Computed values

Crystal; Space group; Method; Total spin moment [μB per formula unit]
GaGeSi4Se; P-3m1; r²SCAN+rVV10; 0.00